Computed values

* rhombohedral BiSbSnTe4 (space group R3m): rev-vdW-DF2 cell volume V (hexagonal axes, 21 atoms) 702.6 Å³, volume per atom 33.45 Å³
* rhombohedral BaSn19Sr3Zn4 (space group R3): r2SCAN+rVV10 unit cell volume (hexagonal axes, 81 atoms) 2472 Å³, volume per atom 30.52 Å³
* orthorhombic Be2NiSiV2 (space group Cmcm): r²SCAN unit cell volume (Z = 4) 255.8 Å³, volume per atom 10.66 Å³
* hexagonal LaNi2Zn (space group P63/mmc): GGA-PBE cell volume 396.2 Å³, number of atoms in the cell 24
* tetragonal Nb2Pd (space group I4/mcm): PET-OMat-S (machine-learned potential) unit cell volume 212.5 Å³, number of atoms in the cell 12
* Ti3AlC2 (space group P63/mmc): PET-OMat-S (machine-learned potential) cell volume V 153.3 Å³, number of atoms in the cell 12
* In5P2AsSb2 (space group I-4m2): DFT-LDA volume of the conventional unit cell 574.1 Å³, number of atoms in the cell 20
* rhombohedral Be5Co4Ge (space group R-3m): r²SCAN unit cell volume (hexagonal axes, 30 atoms) 275.7 Å³